Simulation summary

K2NaRhH6 (space group P-3m1) / r2SCAN / E_form -0.41 eV atom⁻¹
Sr2TiAlO6 (space group Fm-3m) / HSE06 / electronic DOS in a window of about ±0.2 eV centered on the Fermi energy 0.347 states/eV per atom
Nb6MnAs2 (space group P-62m) / r2SCAN / Nb 4d PDOS per atom integrated over occupied states 4.3 / occupied Nb 4d band centre relative to E_F -2.54 eV / Mn 3d PDOS per atom integrated over occupied states 5.8 / occupied Mn 3d band centre relative to E_F -2.27 eV / As 4s PDOS per atom integrated over occupied states 1.4 / occupied As 4s band centre relative to E_F -12.66 eV
Sc3MoO6 (space group R-3) / r2SCAN+U / calculated density 4.50 g/cc / energy above the convex hull of competing phases 18 meV per atom
ScV2B6 (space group P6/mmm), neutral Sc_{V}, vs. pure elements, 27 atoms/cell / SevenNet-l3i5 (machine-learned potential) / formation energy -0.24 eV
LaCr4Am3O12 (space group Pm) / HSE06 / calculated bandgap 2.81 eV
NaLuBeSe3 (space group Cmcm) / HSE06 / calculated bandgap 2.97 eV
AgCN4H4 (space group P-1) / r2SCAN+rVV10 / 1D u_rms(Ag) at 0 K 0.053 angstrom / 1D u_rms(C) at 0 K 0.068 angstrom / 1D u_rms(N) at 0 K 0.074 angstrom / 1D u_rms(H) at 0 K 0.137 angstrom
NaPtF6 (space group R-3) / HSE06 / calculated bandgap 1.41 eV
ferroelectric orthorhombic HfO2, Mg_{Hf}–Ta_{Hf} center / HSE06 (remark: some electrons of Mg_Hf–Ta_Hf(-5) may be the host's own; Mg_Hf–Ta_Hf(-5) may not be converged; some electrons of Mg_Hf–Ta_Hf(-6) may be the host's own; Mg_Hf–Ta_Hf(-6) may not be converged) / trap level E_t − E_v (-5/-6) 5.92 eV / trap depth E_c − E_t (-5/-6) 0.16 eV
C16H9NO2S (space group P-1) / r2SCAN+rVV10 / nitrogen electric field gradient (V_zz) -8.07 ×10²¹ V/m² / η of the EFG at N 0.01 / modulus of the nitrogen nuclear quadrupole coupling e²Qq/h 3.99 MHz / N NQR frequency ν_NQR (highest line) 3.00 MHz / sulfur electric field gradient (V_zz) 16.0 ×10²¹ V/m² / η of the EFG at S 0.59
Y2Ru3Ga4 (space group Fmmm) / r2SCAN / density of states at the Fermi level 0.56 per eV per atom